formula; space group; system; method; energy of cleavage [J/m^2]
carbon; R-3m, rhombohedral; freestanding sheet, 4-layer-thick film; rev-vdW-DF2; 0.39